Calculated properties

Iridium-193 Mössbauer spectra of Ag<sub>2</sub>Ir<sub>2</sub>La<sub>5</sub> (Cmce) was studied in DFT-r2SCAN, where its iridium isomer shift referenced to metallic iridium equals 2.53 mm/s.
LaN<sub>3</sub>Y<sub>2</sub> (C2/m) was studied in DFT-r2SCAN, where its formation energy relative to the convex hull equals 50 meV per atom, its cohesive energy of the solid equals 6.19 eV atom⁻¹ and its crystal density equals 6.22 g/cm³.
Within DFT-r2SCAN, In<sub>6</sub>Pt<sub>4</sub>Sr (I-42m) is found to have a 4d-projected local density of states at the Fermi level per eV per strontium atom of 0.43, a 5d-projected local density of states at the Fermi level per eV per platinum atom of 0.20, a 5s-projected local density of states at the Fermi level per eV per indium atom of 0.051 and a 5p-projected local density of states at the Fermi level per eV per indium atom of 0.50.
AlF<sub>4</sub>H<sub>2</sub>KNaRb (P4<sub>2</sub>/mmc) was studied in r2SCAN+rVV10, where its net spin moment equals 0.00 μB/atom.
Fd-3m ZnAl2O4(111) on P63/mmc MoS2(0001) was studied in r2SCAN+rVV10, where its minimum interfacial distance equals 2.27 Å.
Ga2Sn (Fd-3m) was studied in DFT-r2SCAN, where its ω<sub>p</sub> equals 10.58 eV, its rms Fermi velocity ⟨v_F²⟩^(1/2) equals 14.3 ×10⁵ m/s and its ρλ equals 6.47 ×10⁻¹⁶ Ω m².
Within DFT-r2SCAN, the 99Ru Mössbauer spectrum of CeRu4Sn6 intermetallic (I-42m) is found to have a ruthenium isomer shift referenced to metallic ruthenium of -0.49 mm/s, a Ru quadrupole interaction eQV_zz of 0.38 mm/s, a principal component of the electric field gradient at the ruthenium site of 4.92 ×10²¹ V/m² and a η<sub>Q</sub>(Ru) of 0.00.
Within DFT-r2SCAN, Ni5CoS8 (R-3m) is found to have a volume per atom of 14.7 Å^3/atom.
niobium(IV) oxide (C2/m) was studied in DFT-r2SCAN, where its one-dimensional rms displacement of Nb atoms at 0 K equals 0.032 Å and its one-dimensional rms displacement of O atoms at 0 K equals 0.057 Å.
Within r2SCAN+rVV10, C<sub>6</sub>H<sub>16</sub>Ag<sub>2</sub>Cl<sub>4</sub>N<sub>2</sub> (P2<sub>1</sub>/c) is found to have a hole effective mass along b of 2.5 m_0 and a m<sub>h</sub>* along c of 4.2 m_0.
V4AlB5 (Amm2) was studied in DFT-PBEsol, where its volume per atom equals 9.4 Å^3/atom.
Within DFT-PBEsol, CoPtSi (P4/nmm) is found to have a (ρλ)_ab of 10.55 10⁻¹⁶ Ω m², a ρλ along the c-axis of 10.97 10⁻¹⁶ Ω m², a Voigt-Reuss-Hill Poisson ratio ν<sub>VRH</sub> of 0.373, a v<sub>L</sub> (polycrystal) of 5.147 km/s, an isotropic aggregate V<sub>S</sub> of 2.318 km/s and a Θ<sub>D</sub> (elastic) of 335.8 K.
Electrons in Sb2S3 (C2/m) was studied in HSE06 with spin–orbit coupling, where its maximum PF/τ at 300 K equals 8.9 ×10¹⁰ W/(m K² s), its maximum PF/τ at 600 K equals 21 ×10¹⁰ W/(m K² s) and its maximum PF/τ at 900 K equals 28 ×10¹⁰ W/(m K² s).
Within DFT-r2SCAN, C<sub>3</sub>Hf<sub>2</sub>Ta (Pnma) is found to have a 44 component of the elastic stiffness tensor in Voigt notation of 204 GPa, a 55 component of the elastic stiffness tensor in Voigt notation of 240 GPa and a 66 component of the elastic stiffness tensor in Voigt notation of 205 GPa.
Within DFT-r2SCAN, RuTcTi<sub>2</sub> (Fm-3m) is found to have a real permittivity ε′ at 633 nm of 31 and an optical dielectric constant (imaginary part, 633 nm) of 31.
Within DFT-r2SCAN, Mg<sub>7</sub>N<sub>6</sub>Si (Ibam) is found to have a net spin moment of 0.00 μB/atom.